According to r²SCAN+rVV10 with HSE06 band edges, a vertical HfSe3/GeBi2Te4 heterostructure of monolayers has a conduction-band offset (HfSe3 minus GeBi2Te4) of 0.0511 eV.
At the r²SCAN+rVV10 with HSE06 band edges level, BiOBr on ZrSe2 shows a conduction-band offset (BiOBr minus ZrSe2) of 0.0874 eV.
According to r²SCAN+rVV10 with HSE06 band edges, a vertical PtTe2/WTe2 heterostructure of monolayers has a conduction-band offset (PtTe2 minus WTe2) of -0.226 eV.
According to r²SCAN+rVV10 with HSE06 band edges, a vertical MgPSe3/MoSTe heterostructure of monolayers has a conduction-band offset (MgPSe3 minus MoSTe) of -0.323 eV.
At the r²SCAN+rVV10 with HSE06 band edges level, Mo0.5W0.5Te2 on SnSe2 (remark: unreliable, as it has next to no gap) shows a conduction-band offset (Mo0.5W0.5Te2 minus SnSe2) of 1.08 eV.
At the r²SCAN+rVV10 with HSE06 band edges level, a vertical WSe2/GaSe heterostructure of monolayers shows a conduction-band offset (WSe2 minus GaSe) of -0.168 eV.
At the r²SCAN+rVV10 with HSE06 band edges level, a vertical ZrSeS/PtSTe heterostructure of monolayers (remark: unreliable, as it has next to no gap) shows a conduction-band offset (ZrSeS minus PtSTe) of -0.917 eV.
According to r²SCAN+rVV10 with HSE06 band edges, a vertical Mo0.5W0.5S2/WTe2 heterostructure of monolayers has a conduction-band offset (Mo0.5W0.5S2 minus WTe2) of -0.365 eV.
According to r²SCAN+rVV10 with HSE06 band edges, a vertical PtTe2/Mo0.5W0.5Se2 heterostructure of monolayers has a conduction-band offset (PtTe2 minus Mo0.5W0.5Se2) of -0.224 eV.
At the r²SCAN+rVV10 with HSE06 band edges level, a vertical GaGeTe/GeBi2Te4 heterostructure of monolayers shows a conduction-band offset (GaGeTe minus GeBi2Te4) of 0.903 eV.
According to r²SCAN+rVV10 with HSE06 band edges, a vertical HfNI/MoSeTe heterostructure of monolayers has a conduction-band offset (HfNI minus MoSeTe) of -0.498 eV.
According to r²SCAN+rVV10 with HSE06 band edges, a vertical LaOBr/WSe2 heterostructure of monolayers has a conduction-band offset (LaOBr minus WSe2) of 1.13 eV.
At the r²SCAN+rVV10 with HSE06 band edges level, a vertical WTeS/WTeSe heterostructure of monolayers shows a conduction-band offset (WTeS minus WTeSe) of -0.445 eV.
According to r²SCAN+rVV10 with HSE06 band edges, a vertical WSSe/PtSeTe heterostructure of monolayers has a conduction-band offset (WSSe minus PtSeTe) of 0.388 eV.
According to r²SCAN+rVV10 with HSE06 band edges, a vertical MoSi2N4/HfSeS heterostructure of monolayers has a conduction-band offset (MoSi2N4 minus HfSeS) of 1.18 eV.
According to r²SCAN+rVV10 with HSE06 band edges, a vertical PtSeS/PbFI heterostructure of monolayers has a conduction-band offset (PtSeS minus PbFI) of -0.367 eV.